Within PBEsol, CoSn₄ (No. 125) is found to have a cell volume of 216.2 Å³, a number of formula units Z of 2 and a volume per atom of 21.62 Å³.
GeSeSn₄Te₄ (No. 160) was studied in r2SCAN, where its cell volume (hexagonal axes) equals 927.0 Å³, its number of formula units Z equals 3 and its volume per atom equals 30.90 Å³.
Sc5HfN5 (C2/m) was studied in PBEsol, where its cell volume equals 269.7 Å³, its number of atoms in the cell equals 22 and its volume per atom equals 12.26 Å³.
Within r2SCAN, Mg3Cd3Se2Te4 (P3m1) is found to have a cell volume (Z = 1) of 383.9 Å³.
Within r2SCAN, AuIn₂O₆Sc (No. 2) is found to have a cell volume (10 atoms) of 121.1 Å³ and a volume per atom of 12.11 Å³.
Within HSEsol, CdS₂Zn (No. 122) is found to have a cell volume of 348.3 Å³ and a number of formula units Z of 4.
Within r2SCAN+rVV10, InSe₂Tl (No. 10) is found to have a cell volume of 1274 Å³ and a number of formula units Z of 12.
Within r2SCAN, BaP₂Ti (No. 129) is found to have a cell volume of 205.2 Å³ and a number of atoms in the cell of 8.
Cs2CaMgSb2 (P-4m2) was studied in r2SCAN, where its cell volume equals 240.3 Å³, its number of formula units Z equals 1 and its volume per atom equals 40.04 Å³.
Within PET-MAD-S 1.6 (machine-learned potential), MoNTa (No. 129) is found to have a cell volume of 74.29 Å³ and a number of formula units Z of 2.
Within r2SCAN, Al₇Cu₁₆Nd₆ (No. 225) is found to have a cell volume of 1951 Å³, a number of formula units Z of 4 and a volume per atom of 16.82 Å³.
HPd₂Rb (No. 227) was studied in r2SCAN, where its cell volume (32 atoms) equals 571.5 Å³.
Within HSE06, TlPO4 (I-4) (remark: doubtful: it relaxed to a cell whose proportions differ from the given one's by over 8%) is found to have a cell volume (Z = 2) of 216.6 Å³.
Ba2CdTe3 (Pnma) was studied in r2SCAN+rVV10, where its cell volume (Z = 4) equals 897.1 Å³.
Within r2SCAN+D3(BJ)-ATM, CHf₃N₂Ti₃ (No. 157) is found to have a cell volume (Z = 1) of 127.2 Å³.
RuY₃Zn₂ (No. 123) was studied in SevenNet-l3i5 (machine-learned potential), where its cell volume equals 130.8 Å³ and its number of formula units Z equals 1.
Al₂CoFeMn₂ (No. 99) was studied in MACE-MPA-0 (machine-learned potential), where its cell volume equals 71.00 Å³, its number of atoms in the cell equals 6 and its volume per atom equals 11.83 Å³.
Within PBEsol, Pd₈STe (No. 81) is found to have a cell volume of 155.4 Å³, a number of formula units Z of 1 and a volume per atom of 15.54 Å³.
Within r2SCAN+rVV10, Ir4Al3Sn3 (P2/m) is found to have a cell volume of 173.7 Å³ and a number of atoms in the cell of 10.
Within BEEF-vdW, alpha-VIr (Cmmm) is found to have a cell volume (8 atoms) of 111.1 Å³ and a volume per atom of 13.89 Å³.
BiIn₂Sb (No. 99) was studied in PBE+D3(BJ), where its cell volume (12 atoms) equals 341.5 Å³ and its volume per atom equals 28.46 Å³.
Within PBEsol, NbO₆Sr₂Ti (No. 87) is found to have a cell volume of 246.8 Å³, a number of atoms in the cell of 20 and a volume per atom of 12.34 Å³.
FeO₆Pb₂Ta (No. 25) was studied in PBE, where its cell volume (Z = 1) equals 133.4 Å³.
Within MACE-MPA-0+D3(BJ) (machine-learned potential), AsRhSe (No. 31) is found to have a cell volume (Z = 2) of 109.1 Å³.